Simulation summary

Formula; Space group; Method; Remark; Result
Ba2LaTaO6 (barium lanthanum tantalum oxide); C2/m; r2SCAN0; -; net magnetisation per formula unit 0.00 μ_B
AgAl5S8; P4332; r2SCAN+rVV10; -; magnetic moment 0.00 μB/formula unit
FeNiMn2O6 (iron nickel manganese oxide); R3; PBEsol; "not the ground state; doubtful: the cell isn't fully relaxed"; total spin moment per formula unit 10.36 μB
brownmillerite-type Ca2Fe2O5; -; vdW-DF2; in its own antiferromagnetic order; total magnetic moment 0.00 μB per formula unit
AlHf2O3 (aluminum hafnium oxide); P1; r2SCAN; -; net magnetisation per formula unit 0.00 μ_B
GeB4O7; P-1; r2SCAN; -; total magnetic moment 0.00 μB per formula unit
ErTi3N4; P63/mmc; BEEF-vdW; another spin order may be lower; net magnetic moment 2.40 μB per formula unit
Cs3TiBr6 (cesium titanium bromide); C2/c; r2SCAN+U+rVV10; -; net magnetic moment 1.0 μB per formula unit
Mg-Pd-Bi compound Mg5Pd3Bi; P63/mcm; PBE; -; net moment per formula unit 0.00 μB
SrSeO4; Pbcn; r2SCAN; -; total spin moment 0.00 μB/formula unit
orthorhombic CuTe; -; optB86b-vdW; -; total spin moment 0.00 μB per formula unit
ThMgAsN; P4/nmm; r2SCAN; -; total magnetic moment 0.00 μB/formula unit
Mn7Si (manganese silicide); Fm-3m; TM; "doubtful; another spin order may be lower"; net magnetic moment 14.34 μB/formula unit
Hf3OsCu2; P-3m1; r2SCAN; -; total spin moment 0.00 μB/formula unit
Si3P5; Pm-3m; PBEsol; -; total magnetic moment 0.00 μB per formula unit
Cs5Fe3O6 (cesium iron oxide); P212121; r2SCAN+U; -; net magnetic moment 3.00 μB/formula unit
MnCo5As (manganese cobalt arsenide); P4/mmm; HSE06; another spin order may be lower; magnetic moment per formula unit 13.10 μB
Gd-Y-Ga-Al compound GdYGa2Al2; P-6m2; r2SCAN; -; magnetic moment per formula unit 0.00 μB
SrBe2N2; I4/mcm; r2SCAN; -; total magnetic moment 0.00 μB per formula unit
Cs2Mn3TiF12 (cesium manganese titanium fluoride); R-3m; PBE+U; another spin order may be lower; magnetic moment 5.00 μB/formula unit
InSnBr3 (indium tin bromide); Cmcm; r2SCAN+rVV10; -; net magnetic moment 0.00 μB per formula unit
MgRu(SO4)2; C2/m; HSEsol; -; magnetic moment per formula unit 0.00 μB
Pd-Ga compound PdGa3; P42/mnm; r2SCAN; -; total magnetic moment 0.00 μB per formula unit
CrHfO5; C2; r2SCAN+rVV10; -; total spin moment 0.00 μB per formula unit
MgRuO4 (magnesium ruthenium oxide); I41/amd; SCAN; -; net moment per formula unit 0.00 μB
Ti2Ni21B6 (titanium nickel boride); Fm-3m; r2SCAN; -; magnetic moment 0.64 μB/formula unit
Rb2LuSi4O10F; P21/m; r2SCAN; -; net magnetic moment 0.00 μB per formula unit
FeCo3Pt; Cm; r2SCAN; -; total spin moment 9.0 μB per formula unit
Ti-Cr-Rh compound Ti3CrRh2; Cmmm; r2SCAN; -; magnetic moment 0.00 μB/formula unit
KCuMnF7 (potassium copper manganese fluoride); Imma; r2SCAN+U; -; total spin moment 0.00 μB/formula unit
Nb2Se5 (niobium selenide); C2/m; r2SCAN+rVV10; the magnetic order is undecided; total spin moment 0.00 μB per formula unit
Ti-Pd-Al compound Ti6PdAl3; P21/m; r2SCAN; -; magnetic moment 0.00 μB per formula unit